Calculated properties

| compound | symmetry | functional | result |
|---|---|---|---|
| barium zinc gallium silicide Ba2Zn4Ga3Si | P-4m2 | r²SCAN | cell volume (10 atoms) 216.1 Å³ |
| Pb7Ga2 | P-31m | optB86b-vdW | cell volume (Z = 1) 257.8 Å³ |
| barium tantalum titanium oxide Ba2TaTiO6 | Fm-3m | GGA-PBEsol | cell volume V 527.1 Å³; number of formula units Z 4; volume per atom 13.18 Å³ |
| MgCdRh8Zn4Sn2 | I4/mmm | HISS | unit cell volume 462.2 Å³; number of atoms in the cell 32; volume per atom 14.44 Å³ |
| ZrSn2GeO8 | I-4 | SG4 | cell volume (Z = 2) 261.1 Å³; volume per atom 10.88 Å³ |
| Hf-Zr-Pd-Cu compound HfZrPdCu | Amm2 | r²SCAN | cell volume (8 atoms) 144.3 Å³; volume per atom 18.04 Å³ |
| Y4GaN5 | Pca21 | r²SCAN | cell volume 563.2 Å³; number of formula units Z 4; volume per atom 14.08 Å³ |
| bismuth nickel oxide BiNiO4 | I41md | r2SCAN+U | volume of the conventional unit cell 281.8 Å³; number of atoms in the cell 24 |
| B2 AlPt | Pm-3m | GGA-PBE | unit cell volume 29.47 Å³; number of atoms in the cell 2 |
| Lu-Zr compound LuZr3 | P-6m2 | HSE | volume of the conventional unit cell 99.41 Å³; number of atoms in the cell 4; volume per atom 24.85 Å³ |
| Hf-Zr-Rh compound Hf4ZrRh | P4/mmm | PET-OMAD-S (machine-learned potential) | unit-cell volume (Z = 1) 120.4 Å³ |
| LaNiGa2 | Cmmm | PET-OMat-S (machine-learned potential) | volume of the unit cell 320.5 Å³; number of atoms in the cell 16; volume per atom 20.03 Å³ |